| formula | space group | system | method | NH3 adsorption energy (RPA) [eV] |
|---|---|---|---|---|
| AgAlLi2(111) surface | F-43m, cubic | sites: 1 | RPA, on RPBE's structures | -0.65 |